Compound  Space group  Case  Theory  Remark  Result
1L-SnS/Al(100) interface  -  -  r²SCAN+rVV10  -  unrelaxed work of separation W$_{sep}$ 0.526 J/m^2; vertical distance between the monolayer and the surface 2.923 Å; contact work function 4.439 eV; vacuum level shift on adding the 2D layer -0.332 eV
TaPdF$_{6}$  -  O-for-F substitution (site 1 of 2) in a sheet, substitution level 1/24  r²SCAN  -  substitution energy 1.0 eV
MgCoCuO3  Pmn21  -  GGA-PBEsol  doubtful  atomic volume 9 Å^3/atom
ZnNi17O18(SeO3)2  R-3m  -  r²SCAN+U  -  atomic volume 10 Å^3/atom
PdSc$_{2}$Mg$_{2}$  I4/mmm  -  OFR2  -  heat of formation -0.4 eV/atom
Ga2AlP3  P63mc  -  r²SCAN  -  lowest zone-center optical phonon frequency (negative if imaginary) 50.64 cm-1; orientation-averaged phonon thermal conductivity at 300 K 58.34 W m-1 K-1; lattice thermal conductivity κ$_{⊥}$ (normal to c) at 300 K 65.08 W m-1 K-1; c-axis lattice thermal conductivity at 300 K 44.87 W m-1 K-1; κ$_{l}$,avg (300 K, no isotope scattering) 60.12 W m-1 K-1
Nb$_{4}$ScZrHf$_{2}$  Cmm2  (2,2) superlattice  r²SCAN  -  electronic density of states near the Fermi level (within about 0.4 eV) 1.393 states/eV per atom
WCu$_{3}$Se$_{5}$  P6$_{3}$/mmc  -  r²SCAN+rVV10  -  density 6.08 g/cm3; ΔE vs. competing phases 284 meV atom⁻¹; cohesive energy (E$_{coh}$) 3.86 eV/atom; density of states at the Fermi energy 0.46 per eV per atom
AgTmP$_{2}$Se$_{6}$  P-31c  -  r²SCAN and r²SCAN+rVV10  -  total (electronic + ionic) dielectric constant 11
Cd5ZnTe6  Pm  -  optB88-vdW  -  calculated largest energy gap near the Fermi level 0.534 eV; calculated HOMO-LUMO energy gap ΔE$_{HL}$ 0.534 eV
LiMg2HgF8  Cmmm  -  r²SCAN  -  formation energy relative to the convex hull 58 meV atom⁻¹; cohesive energy (E$_{coh}$) 3.86 eV/atom; density 4.64 g/cm3; formation energy per atom including spin-orbit coupling -2.821 eV/atom
C$_{15}$H$_{13}$FN$_{2}$O$_{3}$  P-1  -  r²SCAN  -  E$_{g}$ (r2SCAN, no SOC) 3.17 eV
H6KRb5  C2/m, no. 12  -  r²SCAN+rVV10  -  formation energy relative to the convex hull 3 meV atom⁻¹; cohesive energy (E$_{coh}$) 1.87 eV/atom; density 2.56 g/cm3
Mg$_{2}$Sb$_{2}$SeS$_{3}$I$_{2}$  Cm  -  r²SCAN  -  average electron effective mass 0.40 mₑ
dihafnium silicide  I4/mcm  600 K  r²SCAN  -  cubic force at classical thermal amplitudes (% of harmonic) 15; four-phonon scattering as a percentage of all scattering of heat-carrying phonons 29; percentage contribution of tunneling to thermal conductivity 0.00
CdY$_{2}$Se$_{4}$  Pnma  neutral vacancy on the Se sublattice  r²SCAN+rVV10  -  change in net spin moment caused by a single vacancy 0.00 Bohr magnetons